[r²SCAN] Hf-Pd-Au-Al compound Hf3PdAu2Al3 in I-4m2, tetragonal: magnetic moment = 0.00 μB/formula unit
[r²SCAN] BaYHO2 in P4/mmm, tetragonal: net magnetic moment = 0.00 μB/formula unit
[GGA-PBE] LaSbTe in Pnma: magnetic moment = 0.00 μB per formula unit
[r²SCAN+rVV10] Na2WTcO6 (sodium tungsten technetium oxide) in R3, rhombohedral: total spin moment = 0.00 μB per formula unit
[AM05] ZrMnIn3 in P2/m (remark: not the ground state): net moment per formula unit = 3.63 μB
[r²SCAN] Ba3Al12Se20 (barium aluminum selenide) in Pmn2_1, orthorhombic: total magnetization per formula unit = 0.00 μ_B
[r²SCAN] Zr-Nb-Re compound Zr2Nb3Re in R-3m, rhombohedral: total magnetization = 0.00 μB per formula unit
[r²SCAN] HgTh2N2 (mercury thorium nitride) in I4/mmm, tetragonal: total magnetization per formula unit = 0.00 μ_B
[r²SCAN+rVV10] Rb2ReBr5Cl in I4mm: total magnetic moment = 0.00 μB/formula unit
[GGA-PBE] Y3Fe6Si2 (yttrium iron silicide) in Im-3m, cubic (remark: another spin order may be lower): magnetic moment = 9.94 μB per formula unit
[r²SCAN] LaCo9Si4 (lanthanum cobalt silicide) in I4/mcm, tetragonal: total spin moment = 10.15 μB per formula unit
[SOGGA] FeCo2B (iron cobalt boride) in Pnma, orthorhombic: net moment = 4.50 μB/formula unit
[GGA-PBEsol] MnZnO2 (manganese zinc oxide) in P-6m2, hexagonal (remark: not the ground state): total magnetic moment = 4.93 μB/formula unit
[r²SCAN] AlOsO4 (aluminum osmium oxide) in P2/c, monoclinic: total spin moment = 0.00 μB per formula unit
[MGGAC] Fe3Ge in Fm-3m: total spin moment = 7.45 μB per formula unit
[r²SCAN] Re-Ni-Os compound Re2Ni2Os in Ama2, orthorhombic: total magnetic moment = 0.00 μB per formula unit